DFT results

crystal & space group & theory & C_abs/V of a small sphere in water (400–700 nm) [μm²/μm³] & C_abs/V of a small sphere in water (700–1350 nm) [μm²/μm³] \\
\hline
Sm2Ir3Ge5 & Ibam, no. 72 & r²SCAN & 12 & 6.5 \\